{"formula": "Ti₃LaSrLiO₉", "sg": "P3m1", "xc": "r²SCAN", "distance to the convex hull [meV/atom]": 54, "energy of cohesion [eV/atom]": 6.47, "theoretical density [g/cm³]": 4.89}
{"formula": "zircon-type lanthanum(III) phosphate", "xc": "r²SCAN", "distance to the convex hull [meV/atom]": 42, "energy of cohesion [eV/atom]": 6.37, "theoretical density [g/cm³]": 4.69, "experimental value": "LaPO4 (monazite, P21/c): density 5.08 g/cm³ (calculated from cell)"}
{"formula": "C₆H₄N₂O₅", "sg": "P2₁2₁2₁", "xc": "r2SCAN+rVV10", "distance to the convex hull [meV/atom]": 557, "energy of cohesion [eV/atom]": 4.89, "theoretical density [g/cm³]": 1.80}
{"formula": "BeCdTe₂", "sg": "P4̄m2", "xc": "r2SCAN+rVV10", "distance to the convex hull [meV/atom]": 57, "energy of cohesion [eV/atom]": 2.99, "theoretical density [g/cm³]": 5.57, "formation energy E_f calculated with spin–orbit coupling (SOC) [eV/atom]": -0.423}
{"formula": "In₂Ca₂O₅", "sg": "Pnma", "xc": "r²SCAN", "distance to the convex hull [meV/atom]": 70, "energy of cohesion [eV/atom]": 4.98, "theoretical density [g/cm³]": 5.07}
{"formula": "caesium manganese bromide (CsMnBr₃)", "sg": "R3̄m", "xc": "r2SCAN+U+rVV10", "distance to the convex hull [meV/atom]": 6, "theoretical density [g/cm³]": 4.45, "experimental value": "CsMnBr3 (CsNiCl3 type, P63/mmc): density 4.34 g/cm³ (X-ray density)"}
{"formula": "Pb2CuNpO6", "sg": "C2/m", "xc": "r²SCAN", "distance to the convex hull [meV/atom]": 52, "energy of cohesion [eV/atom]": 4.95, "theoretical density [g/cm³]": 9.45, "formation energy E_f calculated with spin–orbit coupling (SOC) [eV/atom]": -1.817}
{"formula": "MgCaTl₂Br₆", "sg": "R3̄", "xc": "r2SCAN+rVV10", "distance to the convex hull [meV/atom]": 38, "energy of cohesion [eV/atom]": 3.33, "theoretical density [g/cm³]": 5.09, "formation energy E_f calculated with spin–orbit coupling (SOC) [eV/atom]": -1.527}
{"formula": "VCs₄Po₄", "sg": "P4₂/nmc", "xc": "r2SCAN+rVV10", "distance to the convex hull [meV/atom]": 38, "energy of cohesion [eV/atom]": 2.82, "theoretical density [g/cm³]": 5.11, "formation energy E_f calculated with spin–orbit coupling (SOC) [eV/atom]": -0.777}
{"formula": "Rb₃HI₂", "sg": "P3̄m1", "xc": "r2SCAN+rVV10", "distance to the convex hull [meV/atom]": 38, "energy of cohesion [eV/atom]": 2.48, "theoretical density [g/cm³]": 3.44, "formation energy E_f calculated with spin–orbit coupling (SOC) [eV/atom]": -1.186}
{"formula": "PbCs₃F₆", "sg": "P2₁/c", "xc": "r²SCAN", "distance to the convex hull [meV/atom]": 41, "energy of cohesion [eV/atom]": 3.70, "theoretical density [g/cm³]": 4.89, "formation energy E_f calculated with spin–orbit coupling (SOC) [eV/atom]": -2.656}
{"formula": "Mg₂AgCs₂F₇", "sg": "I4/mmm", "xc": "r²SCAN", "distance to the convex hull [meV/atom]": 30, "energy of cohesion [eV/atom]": 4.24, "theoretical density [g/cm³]": 4.92}